First-principles data

Compound & Symmetry & Theory & Total spin moment [μB per formula unit] \\
\hline
LuCuS$_{2}$ & P2$_{1}$/c & r2SCAN meta-GGA & 0.00 \\
BaCrV$_{2}$O$_{8}$ & P-3m1 & r2SCAN+U & 0.00 \\
BaMn$_{2}$H$_{2}$ & C2/m & r2SCAN meta-GGA & 0.00 \\
Cs$_{2}$InBSe$_{6}$ & P1 & r2SCAN+rVV10 & 0.00 \\